First-principles data

BaCaSb (P4/nmm) by vdW-DF3-opt1 → cell volume per atom 35.6 Å³ per atom
ScP5 (P21/m) by r2SCAN meta-GGA → rms vibrational amplitude of scandium along a single axis at T = 298 K 0.080 Å, rms vibrational amplitude of phosphorus along a single axis at T = 298 K 0.080 Å